Computed values

formula, symmetry, system, theory, result, expt.
rhombohedral TlIF6, "R3, rhombohedral", -, "r²SCAN, harmonic", "lowest optical phonon at Γ (negative if imaginary) by r2SCAN 46 cm⁻¹; highest phonon at Γ without the LO shift by r2SCAN 590 cm⁻¹; lowest phonon among the waves that double the cell (negative if imaginary) by r2SCAN -12 cm⁻¹; most imaginary phonon (negative, or 0 if there is none) by r2SCAN -12 cm⁻¹; top of the phonon spectrum by r2SCAN 614 cm⁻¹", -
monoclinic OsSbS, "P2_1/c, monoclinic", element: Sb, "r²SCAN, harmonic", "lowest optical phonon at Γ (negative if imaginary) by r2SCAN 110 cm⁻¹; highest phonon at Γ without the LO shift by r2SCAN 430 cm⁻¹; lowest phonon among the waves that double the cell (negative if imaginary) by r2SCAN 71 cm⁻¹; most imaginary phonon (negative, or 0 if there is none) by r2SCAN 0 cm⁻¹; top of the phonon spectrum by r2SCAN 430 cm⁻¹; mean phonon frequency by r2SCAN 224 cm⁻¹", -
orthorhombic LaTc4Ge2, "Cmmm, orthorhombic", element: Ge, "r²SCAN, harmonic", "lowest optical phonon at Γ (negative if imaginary) by r2SCAN 102 cm⁻¹; highest phonon at Γ without the LO shift by r2SCAN 296 cm⁻¹; lowest phonon among the waves that double the cell (negative if imaginary) by r2SCAN 63 cm⁻¹; most imaginary phonon (negative, or 0 if there is none) by r2SCAN 0 cm⁻¹; top of the phonon spectrum by r2SCAN 299 cm⁻¹; mean phonon frequency by r2SCAN 180 cm⁻¹", -
cubic ScRu2Sb, "Fm-3m, cubic", element: Sb, "r²SCAN, harmonic", "lowest optical phonon at Γ (negative if imaginary) by r2SCAN 185 cm⁻¹; highest phonon at Γ without the LO shift by r2SCAN 264 cm⁻¹; lowest phonon among the waves that double the cell (negative if imaginary) by r2SCAN 130 cm⁻¹; most imaginary phonon (negative, or 0 if there is none) by r2SCAN 0 cm⁻¹; top of the phonon spectrum by r2SCAN 314 cm⁻¹; mean phonon frequency by r2SCAN 192 cm⁻¹", -
orthorhombic tantalum monohydride, "Cccm, orthorhombic", element: H, "r²SCAN, harmonic", "lowest optical phonon at Γ (negative if imaginary) by r2SCAN 76 cm⁻¹; highest phonon at Γ without the LO shift by r2SCAN 1467 cm⁻¹; lowest phonon among the waves that double the cell (negative if imaginary) by r2SCAN 38 cm⁻¹; most imaginary phonon (negative, or 0 if there is none) by r2SCAN 0 cm⁻¹; top of the phonon spectrum by r2SCAN 1475 cm⁻¹; mean phonon frequency by r2SCAN 732 cm⁻¹", -
cubic HgPb3, "Pm-3m, cubic", -, "r²SCAN+rVV10, harmonic", "lowest optical phonon at Γ (negative if imaginary) by r2SCAN 38 cm⁻¹; highest phonon at Γ without the LO shift by r2SCAN 70 cm⁻¹; lowest phonon among the waves that double the cell (negative if imaginary) by r2SCAN -16 cm⁻¹; most imaginary phonon (negative, or 0 if there is none) by r2SCAN -16 cm⁻¹; top of the phonon spectrum by r2SCAN 81 cm⁻¹", -
monoclinic CsAs2F7, "C2/m, monoclinic", -, "r²SCAN, harmonic", "lowest optical phonon at Γ (negative if imaginary) by r2SCAN -33 cm⁻¹; highest phonon at Γ without the LO shift by r2SCAN 652 cm⁻¹; lowest phonon among the waves that double the cell (negative if imaginary) by r2SCAN -50 cm⁻¹; most imaginary phonon (negative, or 0 if there is none) by r2SCAN -50 cm⁻¹; top of the phonon spectrum by r2SCAN 677 cm⁻¹", -
rhombohedral KSr3BiO6, "R-3c, rhombohedral", element: Sr, "r²SCAN, harmonic", "lowest optical phonon at Γ (negative if imaginary) by r2SCAN 71 cm⁻¹; highest phonon at Γ without the LO shift by r2SCAN 553 cm⁻¹; lowest phonon among the waves that double the cell (negative if imaginary) by r2SCAN 52 cm⁻¹; most imaginary phonon (negative, or 0 if there is none) by r2SCAN 0 cm⁻¹; top of the phonon spectrum by r2SCAN 555 cm⁻¹; mean phonon frequency by r2SCAN 256 cm⁻¹", -
CaH2F2, Pa-3, -, "r²SCAN, harmonic", lowest optical phonon at Γ (negative if imaginary) by r2SCAN 133 cm⁻¹; highest phonon at Γ without the LO shift by r2SCAN 4560 cm⁻¹; lowest phonon among the waves that double the cell (negative if imaginary) by r2SCAN 38 cm⁻¹; top of the phonon spectrum by r2SCAN 4560 cm⁻¹, -
tetragonal LaPbSn2, "P4/mmm, tetragonal", -, "r²SCAN, harmonic", "lowest optical phonon at Γ (negative if imaginary) by r2SCAN 45 cm⁻¹; highest phonon at Γ without the LO shift by r2SCAN 134 cm⁻¹; lowest phonon among the waves that double the cell (negative if imaginary) by r2SCAN -31 cm⁻¹; most imaginary phonon (negative, or 0 if there is none) by r2SCAN -31 cm⁻¹; top of the phonon spectrum by r2SCAN 134 cm⁻¹", -
rhombohedral Ti2SnB, "R-3m, rhombohedral", -, "r²SCAN, harmonic", "lowest optical phonon at Γ (negative if imaginary) by r2SCAN 63 cm⁻¹; highest phonon at Γ without the LO shift by r2SCAN 824 cm⁻¹; lowest phonon among the waves that double the cell (negative if imaginary) by r2SCAN 38 cm⁻¹; most imaginary phonon (negative, or 0 if there is none) by r2SCAN 0 cm⁻¹; top of the phonon spectrum by r2SCAN 824 cm⁻¹; mean phonon frequency by r2SCAN 306 cm⁻¹", -
La4O4Se3, P-1, -, "r²SCAN+rVV10, harmonic", "lowest optical phonon at Γ (negative if imaginary) by r2SCAN -57 cm⁻¹; highest phonon at Γ without the LO shift by r2SCAN 510 cm⁻¹; lowest phonon among the waves that double the cell (negative if imaginary) by r2SCAN -71 cm⁻¹; most imaginary phonon (negative, or 0 if there is none) by r2SCAN -71 cm⁻¹; top of the phonon spectrum by r2SCAN 519 cm⁻¹", -
hexagonal LuCuSi, "P-6m2, hexagonal", -, "r²SCAN, harmonic", "lowest optical phonon at Γ (negative if imaginary) by r2SCAN 130 cm⁻¹; highest phonon at Γ without the LO shift by r2SCAN 352 cm⁻¹; lowest phonon among the waves that double the cell (negative if imaginary) by r2SCAN 37 cm⁻¹; most imaginary phonon (negative, or 0 if there is none) by r2SCAN 0 cm⁻¹; top of the phonon spectrum by r2SCAN 369 cm⁻¹; mean phonon frequency by r2SCAN 178 cm⁻¹", -
monoclinic molybdenum trioxide, "Cc, monoclinic", -, "r²SCAN, harmonic", "lowest optical phonon at Γ (negative if imaginary) by r2SCAN 66 cm⁻¹; highest phonon at Γ without the LO shift by r2SCAN 1024 cm⁻¹; lowest phonon among the waves that double the cell (negative if imaginary) by r2SCAN 80 cm⁻¹; most imaginary phonon (negative, or 0 if there is none) by r2SCAN 0 cm⁻¹; top of the phonon spectrum by r2SCAN 1026 cm⁻¹; mean phonon frequency by r2SCAN 409 cm⁻¹", "MoO3 (α, orthorhombic, Pnma): highest zone-centre phonon = 995 cm⁻¹ (powder, Raman-active modes only, Raman scattering)"
pyrite-type osmium ditelluride, -, element: Te, "r²SCAN+rVV10, harmonic", "lowest optical phonon at Γ (negative if imaginary) by r2SCAN 103 cm⁻¹; highest phonon at Γ without the LO shift by r2SCAN 210 cm⁻¹; lowest phonon among the waves that double the cell (negative if imaginary) by r2SCAN 68 cm⁻¹; most imaginary phonon (negative, or 0 if there is none) by r2SCAN 0 cm⁻¹; top of the phonon spectrum by r2SCAN 220 cm⁻¹; mean phonon frequency by r2SCAN 161 cm⁻¹", -
tetragonal SrPbF4, "P4/mmm, tetragonal", -, "r²SCAN+rVV10, harmonic", "lowest optical phonon at Γ (negative if imaginary) by r2SCAN 83 cm⁻¹; highest phonon at Γ without the LO shift by r2SCAN 349 cm⁻¹; lowest phonon among the waves that double the cell (negative if imaginary) by r2SCAN 49 cm⁻¹; most imaginary phonon (negative, or 0 if there is none) by r2SCAN 0 cm⁻¹; top of the phonon spectrum by r2SCAN 367 cm⁻¹; mean phonon frequency by r2SCAN 190 cm⁻¹", -
hexagonal KLiO, "P6_3/mmc, hexagonal", -, "r²SCAN, harmonic", "lowest optical phonon at Γ (negative if imaginary) by r2SCAN 102 cm⁻¹; highest phonon at Γ without the LO shift by r2SCAN 549 cm⁻¹; lowest phonon among the waves that double the cell (negative if imaginary) by r2SCAN 67 cm⁻¹; most imaginary phonon (negative, or 0 if there is none) by r2SCAN 0 cm⁻¹; top of the phonon spectrum by r2SCAN 593 cm⁻¹; mean phonon frequency by r2SCAN 280 cm⁻¹", -
cubic Li3BeH5, "Fm-3m, cubic", -, "r²SCAN, harmonic", "lowest optical phonon at Γ (negative if imaginary) by r2SCAN -53 cm⁻¹; highest phonon at Γ without the LO shift by r2SCAN 1818 cm⁻¹; lowest phonon among the waves that double the cell (negative if imaginary) by r2SCAN 112 cm⁻¹; most imaginary phonon (negative, or 0 if there is none) by r2SCAN -53 cm⁻¹; top of the phonon spectrum by r2SCAN 1870 cm⁻¹", -
monoclinic Ca2ZnGe, "P2_1/m, monoclinic", -, "r²SCAN, harmonic", "lowest optical phonon at Γ (negative if imaginary) by r2SCAN 77 cm⁻¹; highest phonon at Γ without the LO shift by r2SCAN 210 cm⁻¹; lowest phonon among the waves that double the cell (negative if imaginary) by r2SCAN 51 cm⁻¹; most imaginary phonon (negative, or 0 if there is none) by r2SCAN 0 cm⁻¹; top of the phonon spectrum by r2SCAN 220 cm⁻¹; mean phonon frequency by r2SCAN 141 cm⁻¹", -
hexagonal SrSb, "P6_3/mmc, hexagonal", -, "r²SCAN, harmonic", "lowest optical phonon at Γ (negative if imaginary) by r2SCAN -128 cm⁻¹; highest phonon at Γ without the LO shift by r2SCAN 136 cm⁻¹; lowest phonon among the waves that double the cell (negative if imaginary) by r2SCAN -133 cm⁻¹; most imaginary phonon (negative, or 0 if there is none) by r2SCAN -133 cm⁻¹; top of the phonon spectrum by r2SCAN 141 cm⁻¹", -
orthorhombic LiFe2O3, "Immm, orthorhombic", -, "harmonic phonons (r²SCAN, with PBE+U's Born charges)", lowest optical phonon at Γ (negative if imaginary) by r2SCAN 192 cm⁻¹; highest phonon at Γ without the LO shift by r2SCAN 558 cm⁻¹; lowest phonon among the waves that double the cell (negative if imaginary) by r2SCAN 121 cm⁻¹; top of the phonon spectrum by r2SCAN 1136 cm⁻¹, -
orthorhombic Pd3Sb, "Pmmn, orthorhombic", -, "r²SCAN, harmonic", "lowest optical phonon at Γ (negative if imaginary) by r2SCAN 59 cm⁻¹; highest phonon at Γ without the LO shift by r2SCAN 189 cm⁻¹; lowest phonon among the waves that double the cell (negative if imaginary) by r2SCAN -50 cm⁻¹; most imaginary phonon (negative, or 0 if there is none) by r2SCAN -50 cm⁻¹; top of the phonon spectrum by r2SCAN 189 cm⁻¹", -
Ir2GeSi, Pmc21, -, "r²SCAN, harmonic", "lowest optical phonon at Γ (negative if imaginary) by r2SCAN 71 cm⁻¹; highest phonon at Γ without the LO shift by r2SCAN 389 cm⁻¹; lowest phonon among the waves that double the cell (negative if imaginary) by r2SCAN 20 cm⁻¹; most imaginary phonon (negative, or 0 if there is none) by r2SCAN 0 cm⁻¹; top of the phonon spectrum by r2SCAN 393 cm⁻¹; mean phonon frequency by r2SCAN 188 cm⁻¹", -
LaRh2Ge7, Cmmm, -, "r²SCAN, harmonic", "lowest optical phonon at Γ (negative if imaginary) by r2SCAN 28 cm⁻¹; highest phonon at Γ without the LO shift by r2SCAN 277 cm⁻¹; lowest phonon among the waves that double the cell (negative if imaginary) by r2SCAN 16 cm⁻¹; most imaginary phonon (negative, or 0 if there is none) by r2SCAN 0 cm⁻¹; top of the phonon spectrum by r2SCAN 293 cm⁻¹; mean phonon frequency by r2SCAN 147 cm⁻¹", -